r2SCAN predicts that Ca2Zn2Si3 (Cmcm) has a ρλ along the worst axis of 83.0 ×10⁻¹⁶ Ω m².

HSE06 predicts that the (210) surface of Cd3BeSe4 (P-43m) (ending in Se over 2 Cd, from the bulk band edges) has an E_vac − E_CBM of 4.32 eV.

r2SCAN gives YBiO4 (I41/amd, no. 141) a formation energy from the elements of -2.07 eV per atom.

HSE06 predicts that the S(As)-Vac(As) complex in GaAs (remark: the host may rearrange around S_As–v_As(0); S_As–v_As can rearrange into a lower defect; v_As can rearrange into a lower defect) has an Eb ((S(As)-Vac(As))^{0} formed from S(As)^{1+} + Vac(As)^{1-}, positive means attraction) of 0.56 eV.